Q: What does r2SCAN+rVV10 give for Fe4Te3S (space group P4mm)?
A: The stiffness coefficient c$_{11}$ is 68.3 GPa, the stiffness coefficient c$_{12}$ is 20.0 GPa, the stiffness coefficient c$_{13}$ is 12.3 GPa, the stiffness coefficient c$_{33}$ is 29.9 GPa, the stiffness coefficient c$_{44}$ is 13.5 GPa and the stiffness coefficient c$_{66}$ is 34.0 GPa.

Q: What does HSE06 give for substitutional Zn on the Ga site adjacent to substitutional Zn on the Ga site in beta-Ga$_2$O$_3$ (remark: the host may rearrange around Zn_Ga–Zn_Ga(+1))?
A: The E$_b$ (Fermi level at the host's own trapped hole's level, positive if bound) is 0.60 eV.